{"compound": "C3H6BiI2NS2", "space_group": "C2/c", "method": "r²SCAN+rVV10", "H–C nearest-neighbor distance [angstrom]": 1.09, "N–C nearest-neighbor distance [angstrom]": 1.32, "C–S nearest-neighbor distance [angstrom]": 1.73, "Bi–S nearest-neighbor distance [angstrom]": 2.66, "Bi–I nearest-neighbor distance [angstrom]": 3.09}
{"compound": "YAg2Ga", "space_group": "P63/mmc, hexagonal", "method": "DFT (r2SCAN)", "Ag–Ga nearest-neighbor distance [angstrom]": 2.74, "Y–Ag nearest-neighbor distance [angstrom]": 3.02}
{"compound": "Ag3ZrCl8", "space_group": "C222, orthorhombic", "method": "r²SCAN+rVV10", "Zr–Cl nearest-neighbor distance [angstrom]": 2.47, "Ag–Cl nearest-neighbor distance [angstrom]": 2.52}
{"compound": "NiMn15O32", "space_group": "R-3m, rhombohedral", "method": "r²SCAN+U", "Ni–O nearest-neighbor distance [angstrom]": 1.88, "Mn–O nearest-neighbor distance [angstrom]": 1.90}
{"compound": "Nb5O12F", "space_group": "Pmma", "method": "DFT (r2SCAN)", "Nb–O nearest-neighbor distance [angstrom]": 1.90, "Nb–F nearest-neighbor distance [angstrom]": 2.30}
{"compound": "KGeH", "space_group": "P21/m, monoclinic", "method": "r²SCAN+rVV10", "Ge–H nearest-neighbor distance [angstrom]": 1.60, "K–H nearest-neighbor distance [angstrom]": 2.58}
{"compound": "Ce6N5", "space_group": "C2/m, monoclinic", "method": "DFT (r2SCAN)", "Ce–N nearest-neighbor distance [angstrom]": 2.44}
{"compound": "BaCuIn", "space_group": "Pnma, orthorhombic", "method": "DFT (r2SCAN)", "Cu–In nearest-neighbor distance [angstrom]": 2.68, "Ba–Cu nearest-neighbor distance [angstrom]": 3.17}
{"compound": "Co3OF5", "space_group": "P21", "method": "r²SCAN+U", "Co–O nearest-neighbor distance [angstrom]": 1.73, "Co–F nearest-neighbor distance [angstrom]": 1.99}
{"compound": "InSbS", "space_group": "Cm", "method": "r²SCAN+rVV10", "In–S nearest-neighbor distance [angstrom]": 2.48, "distance between nearest antimony atoms [angstrom]": 2.82}
{"compound": "YSc5In2", "space_group": "Pbam", "method": "DFT (r2SCAN)", "Sc–In nearest-neighbor distance [angstrom]": 3.18, "distance between nearest scandium atoms [angstrom]": 3.18, "Y–Sc nearest-neighbor distance [angstrom]": 3.25}
{"compound": "Sr2BiSbSe5", "space_group": "Cmc21, orthorhombic", "method": "r²SCAN+rVV10", "Sb–Se nearest-neighbor distance [angstrom]": 2.69, "Bi–Se nearest-neighbor distance [angstrom]": 2.85, "Sr–Se nearest-neighbor distance [angstrom]": 3.09}
{"compound": "Ca2RhSnGe", "space_group": "C2/m, monoclinic", "method": "DFT (r2SCAN)", "Rh–Ge nearest-neighbor distance [angstrom]": 2.49, "Rh–Sn nearest-neighbor distance [angstrom]": 2.63, "Ca–Rh nearest-neighbor distance [angstrom]": 3.10, "Ca–Ge nearest-neighbor distance [angstrom]": 3.11}
{"compound": "PbSnV2O8", "space_group": "C2/m, monoclinic", "method": "DFT (r2SCAN)", "V–O nearest-neighbor distance [angstrom]": 1.64, "Sn–O nearest-neighbor distance [angstrom]": 2.03, "Pb–O nearest-neighbor distance [angstrom]": 2.56}
{"compound": "KCaCeBr6", "space_group": "P-31c", "method": "r²SCAN+U", "Ca–Br nearest-neighbor distance [angstrom]": 2.90, "Ce–Br nearest-neighbor distance [angstrom]": 2.93, "K–Br nearest-neighbor distance [angstrom]": 3.32}
{"compound": "Ag2HgSiS4", "space_group": "I-42m", "method": "DFT (r2SCAN)", "Si–S nearest-neighbor distance [angstrom]": 2.14, "Ag–S nearest-neighbor distance [angstrom]": 2.54, "Hg–S nearest-neighbor distance [angstrom]": 2.59}